DFT results

compound	space group	system	functional	result
PtAg	No. 59	-	r2SCAN	DOS at the Fermi level (SOC included) 0.41 per eV per atom
ordered Mg0.75Hg0.25O	No. 31	at T = 600 K	r2SCAN	cubic anharmonic force as a percentage of the harmonic force at classical thermal displacements 30; percentage contribution of four-phonon processes to the scattering of heat-carrying phonons 22; coherence contribution to lattice thermal conductivity in percent 11
InAl2Sb3	No. 9	at T = 300 K	r²SCAN+rVV10	a-axis phonon thermal conductivity κph 16 W/mK; lattice thermal conductivity along the b axis 15 W/mK; c-axis lattice thermal conductivity 15 W/mK
Zr3RhCo2Ga3	P-62m	(10-10) surface, 18.0 Å film	r2SCAN	surface energy γ 2.2 J/m²
BaO(100) (Fm-3m)/Sb2S3(100) (Pnma)	-	-	r²SCAN+rVV10 with HSE06 band edges	valence band lineup (BaO measured from Sb2S3) 1.01 eV; conduction band lineup (BaO measured from Sb2S3) 2.45 eV
Na2Fe(AsO4)(CO3)	P21/m	-	r²SCAN+U	4p orbital population per As atom (occupied states) 1.2; occupied As 4p band centre relative to the VBM -5.19 eV; 2p orbital population per O atom (occupied states) 5.0; occupied O 2p band centre relative to the VBM -3.01 eV
Co3RhIn4(111) surface	No. 229	-	r2SCAN	surface energy γ 1.4 J/m²
SmCo2Ge2	No. 139	-	r2SCAN	ΔEf -0.6 eV per atom
ordered Mg0.5Cd0.5Te(001) surface	No. 122	-	r²SCAN+rVV10	surface energy γ 0.5 J/m²
TaIrZn2(110) surface	No. 216	thickness t = 6.5 Å	PBEsol	theoretical band gap 0.0 eV
Na2MnNpCl8	No. 10	-	r²SCAN+U	Vzz at the Na nucleus 0.70 ×10²¹ V/m²; sodium electric field gradient (EFG) asymmetry parameter 0.37; modulus of the sodium nuclear quadrupole coupling e²Qq/h 1.75 MHz; highest nuclear quadrupole resonance frequency of sodium 0.893 MHz; Vzz at the Mn nucleus -8.10 ×10²¹ V/m²; manganese electric field gradient (EFG) asymmetry parameter 0.23
Ba2SnRuO6	No. 225	-	r2SCAN	DOS at the Fermi level (SOC included) 0.08 per eV per atom